DFT results

At the r²SCAN+rVV10 level, K4BeSb2 (R-3m, No. 166) shows a conventional cell volume (hexagonal axes) of 833.9 Å³, a number of atoms in the cell of 21 and a volume per atom of 39.71 Å³.
At the PET-OMAD-S (machine-learned potential) level, Ga3Al3P2Sb4 (Cm) shows a conventional cell volume of 615.8 Å³ and a number of atoms in the cell of 24.
According to optB86b-vdW, Fe2As (P4/nmm, No. 129) has a conventional cell volume of 75.00 Å³ and a number of formula units Z of 2.
According to TPSS, Li5Pd (P-62m, No. 189) has a conventional cell volume of 96.81 Å³, a number of formula units Z of 1 and a volume per atom of 16.14 Å³.
At the DFT-r2SCAN level, K2Hg3V2O8(OH)2 (C2/m, No. 12) shows a conventional cell volume (38 atoms) of 577.6 Å³.
At the rev-vdW-DF2 level, TlPbSe2 (R-3m, No. 166) shows a conventional cell volume (hexagonal axes) of 343.2 Å³ and a number of atoms in the cell of 12.
At the DFT-r2SCAN level, PaPuP2 (R-3m, No. 166) shows a conventional cell volume (hexagonal axes, 12 atoms) of 271.9 Å³.
At the SevenNet-0+D3(BJ) (machine-learned potential) level, C6H14Cl4CoP2 (P21/c) shows a conventional cell volume (Z = 4) of 1209 Å³.
According to DFT-HSE06, Ca4SnN4 (P-1, No. 2) has a conventional cell volume (18 atoms) of 298.6 Å³.
According to DFT-r2SCAN, Fe5NiRh2 (I4/mmm, No. 139) has a conventional cell volume (Z = 2) of 200.3 Å³ and a volume per atom of 12.52 Å³.
At the DFT-r2SCAN level, HfSnB (R-3m, No. 166) shows a conventional cell volume (hexagonal axes) of 298.4 Å³, a number of atoms in the cell of 18 and a volume per atom of 16.58 Å³.
According to rev-vdW-DF2, FeNiAs (P-62m, No. 189) (remark: not the ground state) has a conventional cell volume (9 atoms) of 110.3 Å³.
At the MACE-MPA-0 (machine-learned potential) level, Co2Pd (I4/mmm, No. 139) shows a conventional cell volume of 75.58 Å³, a number of atoms in the cell of 6 and a volume per atom of 12.60 Å³.
According to DFT-r2SCAN, Pt8Ga (I4/mmm, No. 139) has a conventional cell volume of 272.2 Å³, a number of formula units Z of 2 and a volume per atom of 15.12 Å³.
At the BEEF-vdW level, LaCoGe3 (I4mm) shows a conventional cell volume of 191.6 Å³ and a number of atoms in the cell of 10.
At the DFT-PBE level, Sr2HfRuO6 (I4/m, No. 87) shows a conventional cell volume (20 atoms) of 263.8 Å³.
According to GFN1-xTB (tight binding), Ga2Al3P5 (R3m, No. 160) has a conventional cell volume (hexagonal axes, 30 atoms) of 654.8 Å³.
At the PET-OMAD-S (machine-learned potential) level, RbBiO2 (C2/c, No. 15) shows a conventional cell volume of 335.8 Å³ and a number of atoms in the cell of 16.
According to r²SCAN+U, AgTiF6 (P-1, No. 2) has a conventional cell volume of 111.0 Å³, a number of formula units Z of 1 and a volume per atom of 13.88 Å³.
According to MACE-MPA-0 (machine-learned potential), Mg2SeTe (R3m, No. 160) has a conventional cell volume (hexagonal axes) of 367.2 Å³ and a number of formula units Z of 3.
According to DFT-r2SCAN, Pd2Se (Pnma, No. 62) has a conventional cell volume of 399.4 Å³ and a number of formula units Z of 8.
According to SOGGA, Hf3AlN2 (Immm, No. 71) has a conventional cell volume of 172.7 Å³, a number of formula units Z of 2 and a volume per atom of 14.39 Å³.
At the BLYP+D3 level, Lu2Si2Se7 (C2/m, No. 12) shows a conventional cell volume of 620.4 Å³ and a number of formula units Z of 2.
At the DFT-PBEsol level, RbAlAsH (P63mc, No. 186) shows a conventional cell volume (Z = 2) of 183.1 Å³.